Simulation summary

| formula | symmetry | theory | field gradient Vzz (Ba) [×10²¹ V/m²] | field gradient's asymmetry (Ba) | quadrupole coupling size (Ba) [MHz] | highest NQR line (Ba) [MHz] |
|---|---|---|---|---|---|---|
| BaPd3P2 | C2/m | r2SCAN meta-GGA | -7.84 | 0.23 | 44.7 | 22.5 |